With r2SCAN meta-GGA, we obtain for SrBeF4 (P21/c) a static dielectric constant of 7. Calculations on AgMg2GaS4 (I-42m, #121) with r2SCANh yield a static dielectric constant of 7. Calculations on K2PtS2 (Cmc21, #36) with DFT (PBEsol) yield a static dielectric constant of 9. Calculations on BSiPN4 (R3, #146) (+1.5% biaxial strain in the (10-10) plane) with DFT (PBEsol) yield a static dielectric constant of 7. With r2SCAN and r2SCAN+rVV10, we obtain for Mg3BiSb (P3m1) a static dielectric constant of 27. Calculations on CuAu-ordered InGaSb2 (P-4m2) with HSEsol yield a static dielectric constant of 16. Calculations on CdZn4O5 (I-4m2, #119) with r2SCAN meta-GGA yield a static dielectric constant of 10. With r2SCAN meta-GGA, we obtain for Mg4ZnS2Se3 (Imm2) (+1.5% biaxial strain in the (001) plane) a static dielectric constant of 7. Calculations on Mg6TeS4Se (Cm, #8) with r2SCAN meta-GGA yield a static dielectric constant of 7. With r2SCAN and r2SCAN+rVV10, we obtain for Ba2BiAlTe5 (Cmc21, #36) a static dielectric constant of 22. With DFT (PBEsol), we obtain for GeSi3C4 (P-4m2) (+1.5% uniaxial strain along [001]) a static dielectric constant of 11. Calculations on MgHg2CdSe4 (I-42m) with r2SCAN and r2SCAN+rVV10 yield a static dielectric constant of 15. With r2SCAN meta-GGA, we obtain for LiTlS (P3m1) (+1.12% shear strain between [0001] and [1-100]) a static dielectric constant of 13. Calculations on iron orthoniobate (FeNbO4) (P-421m, #113) with r2SCAN+U, with HSE06's ε∞ yield a static dielectric constant of 98. Calculations on orthorhombic yttrium tungstate with r2SCAN meta-GGA yield a static dielectric constant of 6. With r2SCAN meta-GGA, we obtain for PbSbO2Cl (Cmcm) a static dielectric constant of 27. With DFT (PBEsol), we obtain for HfTiSn2C4 (P3m1, #156) (remark: doubtful) a static dielectric constant of 19. Calculations on Zr2Pt2GaBi (I-42d) with r2SCAN meta-GGA yield a static dielectric constant of 22.